{"compound": "Pd2 Si1 Sr2", "space_group": "C2/c, #15", "method": "r2SCAN", "lightness (L*)": 80, "colour parameter a*": 0.00, "CIE 1976 b* coordinate": 7, "C* value in CIELAB color space": 7}
{"compound": "C2 Rh1 S1 Ti4", "space_group": "P-6m2, #187", "method": "r2SCAN", "lightness (L*)": 76, "colour parameter a*": -4, "CIE 1976 b* coordinate": 4, "C* value in CIELAB color space": 6}
{"compound": "Mo8 V3", "space_group": "C2/m, #12", "method": "r2SCAN", "lightness (L*)": 81, "colour parameter a*": -2, "CIE 1976 b* coordinate": 1, "C* value in CIELAB color space": 2}
{"compound": "Mo3 Si4 Zr2", "space_group": "P21/c, #14", "method": "r2SCAN", "lightness (L*)": 76, "colour parameter a*": 2, "CIE 1976 b* coordinate": 5, "C* value in CIELAB color space": 5}
{"compound": "Ca3 Ga1 Mg2", "space_group": "Cmmm, #65", "method": "r2SCAN", "lightness (L*)": 81, "colour parameter a*": -1, "CIE 1976 b* coordinate": 1, "C* value in CIELAB color space": 1}
{"compound": "Mg1 Rh2 Sn1", "space_group": "P4/mmm, #123", "method": "r2SCAN", "lightness (L*)": 76, "colour parameter a*": 0.00, "CIE 1976 b* coordinate": 0.00, "C* value in CIELAB color space": 0.00}
{"compound": "Rh1 Y2 Zn1", "space_group": "P21/m, #11", "method": "r2SCAN", "lightness (L*)": 76, "colour parameter a*": 4, "CIE 1976 b* coordinate": 1, "C* value in CIELAB color space": 4}
{"compound": "Sc2GaAl3", "space_group": "Fmmm", "method": "r2SCAN", "lightness (L*)": 76, "colour parameter a*": 4, "CIE 1976 b* coordinate": -2, "C* value in CIELAB color space": 4}